{"compound": "GaPSeS3", "space_group": "P1", "system": "F(Se)", "method": "r2SCAN with HSE06 band edges", "zero phonon line (electron capture at charge 0) [eV]": 1.68, "relaxation energy (electron capture at charge 0) [eV]": 0.91, "mean phonon energy (electron capture at charge 0) [meV]": 37, "lower bound on the Huang Rhys factor (electron capture at charge 0)": 25.0, "classical barrier to nonradiative capture (electron capture at charge 0) [eV]": 0.16, "emission peak if radiative (electron capture at charge 0) [eV]": 0.77}
{"compound": "pyrite-type tin dioxide", "system": "substitutional vanadium impurity at the tin site", "method": "r2SCAN with HSE06 band edges", "remark": "further charges may be stable", "zero phonon line (hole capture at charge 0) [eV]": 1.64, "relaxation energy (hole capture at charge 0) [eV]": 0.57, "mean phonon energy (hole capture at charge 0) [meV]": 69, "lower bound on the Huang Rhys factor (hole capture at charge 0)": 8.2, "emission peak if radiative (hole capture at charge 0) [eV]": 1.07}